First-principles data

| compound | symmetry | functional | result |
|---|---|---|---|
| GdY3Au4 | Im-3m, cubic | r²SCAN | unit cell volume (16 atoms) 371.2 Å³ |
| L21 Ni2VGa | - | HSEsol | unit cell volume 185.6 Å³; number of atoms in the cell 16; volume per atom 11.60 Å³ |
| NbMoS4 | P-6m2 | rev-vdW-DF2 | unit cell volume (6 atoms) 109.7 Å³; volume per atom 18.29 Å³ |
| InAlAsSb | Pmm2 | vdW-DF-C09 | unit-cell volume 230.5 Å³; number of formula units Z 2; volume per atom 28.81 Å³ |
| EuZn2PAs | P3m1, trigonal | SevenNet-l3i5 (machine-learned potential) | conventional cell volume 105.7 Å³; number of atoms in the cell 5; volume per atom 21.13 Å³ |
| MoGaO4 | I4_1md, tetragonal | HSE12 | unit cell volume (Z = 4) 250.8 Å³; volume per atom 10.45 Å³ |
| Bi8Mo4O23(O2) | P1, triclinic | r2SCAN+rVV10 | volume of the unit cell 539.8 Å³; number of atoms in the cell 37 |
| InGa4P4Sb | Imm2 | r²SCAN | volume of the unit cell 454.9 Å³; number of atoms in the cell 20; volume per atom 22.75 Å³ |
| PbO | Pmc2_1, orthorhombic | r2SCAN+rVV10 | cell volume (Z = 8) 302.9 Å³ |
| RbKCl2 | R-3m, rhombohedral | r²SCAN | unit cell volume (hexagonal axes) 402.7 Å³; number of atoms in the cell 12; volume per atom 33.56 Å³ |
| RbLiCN2 | P2/c, monoclinic | r²SCAN | volume of the conventional unit cell (10 atoms) 147.5 Å³; volume per atom 14.75 Å³ |
| MgZn2CdTe2Se2 | Pm, monoclinic | PBEsol+D3(BJ) | cell volume V 212.5 Å³; number of formula units Z 1 |
| CuPt-ordered InGaAs2 | R3m | r²SCAN | volume of the conventional unit cell (hexagonal axes) 307.5 Å³; number of formula units Z 3 |
| Zn2Ga3ScO8 | R-3m | SevenNet-0 (machine-learned potential) | cell volume (hexagonal axes) 469.7 Å³; number of atoms in the cell 42; volume per atom 11.18 Å³ |
| Zr2PdMn3Al2 | P3m1, trigonal | r2SCAN+rVV10 | cell volume (8 atoms) 137.5 Å³ |
| YMg2O2(PO4) | P2_12_12_1, orthorhombic | r2SCAN+rVV10 | volume of the conventional unit cell (Z = 4) 459.2 Å³ |